Computed values

Calculations on anatase-type stannic oxide with DFT-PBE yield a cell volume V (Z = 4) of 173.6 Å³.
Calculations on InLiP (P-3m1) with DFT-HSE06 yield a cell volume V of 125.1 Å³ and a number of formula units Z of 2.
With r2SCANh, we obtain for ClNa3O4W (P4/nmm) a cell volume V of 294.5 Å³ and a number of atoms in the cell of 18.
With DFT-r2SCAN, we obtain for Cu4FePd5 (P4/mmm) a cell volume V (Z = 1) of 133.6 Å³.
With EAM (force field), we obtain for CoCuFe2 (Pmmm) a cell volume V (Z = 1) of 46.83 Å³ and a volume per atom of 11.71 Å³.
With DFT (LDA), we obtain for AuRh3 (Cmmm) a cell volume V (Z = 2) of 113.2 Å³.
Calculations on Cu2MgSTe3Ti (Cm) with DFT-HSE06 yield a cell volume V (Z = 2) of 420.4 Å³ and a volume per atom of 26.27 Å³.
With DFT-PBEsol, we obtain for AgAl2CuSe2Te2 (C2) a cell volume V of 406.9 Å³ and a number of formula units Z of 2.